DFT results

Task: estimate the G₀W₀@r2SCAN result for diamond (C).
Answer: G0W0 onset of fast impact ionisation for electrons 12.75 eV, theoretical Eg (G0W0, as used in the ionization rates) 5.77 eV, onset energy of fast impact ionization for holes (G0W0) 12.4 eV and one-shot GW lifetime of electrons 15 eV above the bottom of the conduction band 2.86 fs
When it is measured, the band gap is 5.4 eV (diamond, 300 K).